Q: What does DFT (r2SCAN) give for PdNiSc$_4$ (space group No. 216)?
A: The occupation n_3d per Sc atom is 1.9, the E$_F$-referenced center of mass of the occupied Sc 3d partial DOS is -1.32 eV, the occupation n_3d per Ni atom is 8.9, the E$_F$-referenced center of mass of the occupied Ni 3d partial DOS is -2.18 eV, the occupation n_4d per Pd atom is 9.3 and the E$_F$-referenced center of mass of the occupied Pd 4d partial DOS is -3.34 eV.

Q: What does DFT (r2SCAN) give for PdSe (space group No. 194)?
A: The occupation n_4d per Pd atom is 9.0, the E$_F$-referenced center of mass of the occupied Pd 4d partial DOS is -3.13 eV, the occupation n_4p per Se atom is 4.3 and the E$_F$-referenced center of mass of the occupied Se 4p partial DOS is -4.23 eV.

Q: What does DFT (r2SCAN) give for Re$_2$C (space group No. 194)?
A: The occupation n_5d per Re atom is 5.5, the E$_F$-referenced center of mass of the occupied Re 5d partial DOS is -3.73 eV, the occupation n_2p per C atom is 3.3 and the E$_F$-referenced center of mass of the occupied C 2p partial DOS is -5.46 eV.

Q: What does r2SCAN+rVV10 give for SnGaSr$_2$P (space group No. 11)?
A: The occupation n_4s per Ga atom is 1.2, the E$_F$-referenced center of mass of the occupied Ga 4s partial DOS is -7.14 eV, the occupation n_4p per Ga atom is 2.3, the occupation n_5s per Sn atom is 1.5, the E$_F$-referenced center of mass of the occupied Sn 5s partial DOS is -7.07 eV and the occupation n_5p per Sn atom is 3.5.

Q: What does r2SCAN+rVV10 give for Cd$_5$TeS$_4$ (space group No. 156)?
A: The occupation n_3p per S atom is 5.2 and the occupied S 3p band centre relative to the VBM is -3.41 eV.

Q: What does DFT (r2SCAN) give for AgPt$_3$B (space group No. 12)?
A: The occupation n_5d per Pt atom is 8.9, the E$_F$-referenced center of mass of the occupied Pt 5d partial DOS is -3.47 eV, the occupation n_4d per Ag atom is 9.9, the E$_F$-referenced center of mass of the occupied Ag 4d partial DOS is -4.17 eV, the occupation n_2p per B atom is 2.5 and the E$_F$-referenced center of mass of the occupied B 2p partial DOS is -5.46 eV.

Task: estimate the DFT (r2SCAN) result for HoRh<sub>2</sub>Ge<sub>2</sub> (space group I4/mmm).
Answer: occupation n_5d per Ho atom 2.0, E$_F$-referenced center of mass of the occupied Ho 5d partial DOS -2.97 eV, occupation n_4d per Rh atom 8.4, E$_F$-referenced center of mass of the occupied Rh 4d partial DOS -3.19 eV, occupation n_4s per Ge atom 1.3 and E$_F$-referenced center of mass of the occupied Ge 4s partial DOS -9.79 eV

Task: estimate the DFT (r2SCAN) result for Pd8PtSb2 (space group C2/m).
Answer: occupation n_5p per Sb atom 3.1 and E$_F$-referenced center of mass of the occupied Sb 5p partial DOS -4.72 eV

Task: estimate the DFT (r2SCAN) result for InAgCsF$_6$ (space group No. 74).
Answer: occupation n_5p per Cs atom 6.0, occupied Cs 5p band centre relative to the VBM -6.27 eV, occupation n_4d per Ag atom 9.3, occupied Ag 4d band centre relative to the VBM -2.34 eV, occupation n_5s per In atom 0.4 and occupied In 5s band centre relative to the VBM -5.66 eV

Task: estimate the r2SCAN+U result for VIn$_2$O$_5$ (space group No. 63).
Answer: occupation n_5s per In atom 0.5, occupied In 5s band centre relative to the VBM -5.87 eV, occupation n_5p per In atom 0.7, occupied In 5p band centre relative to the VBM -4.20 eV, occupation n_3d per V atom 2.9 and occupied V 3d band centre relative to the VBM -3.22 eV

Task: estimate the r2SCAN+U result for Ti$_3$Y$_3$O$_8$Se$_2$ (space group No. 11).
Answer: occupation n_4d per Y atom 1.2, occupied Y 4d band centre relative to the VBM -4.02 eV, occupation n_3d per Ti atom 2.0, occupied Ti 3d band centre relative to the VBM -4.97 eV, occupation n_2p per O atom 4.9 and occupied O 2p band centre relative to the VBM -4.80 eV

Q: What does DFT (r2SCAN) give for In$_2$Au$_7$MnSb$_2$ (space group No. 139)?
A: The occupation n_5p per In atom is 1.9, the E$_F$-referenced center of mass of the occupied In 5p partial DOS is -3.23 eV, the occupation n_5s per Sb atom is 1.9, the E$_F$-referenced center of mass of the occupied Sb 5s partial DOS is -9.24 eV, the occupation n_5p per Sb atom is 3.3 and the E$_F$-referenced center of mass of the occupied Sb 5p partial DOS is -3.36 eV.